Boltzmann equation in r2SCAN run on Cs2CdSnTe4 [C2/c], temperature: 300 finished: mean phonon Γ/ω (r2SCAN, 300 K) = 13.6 %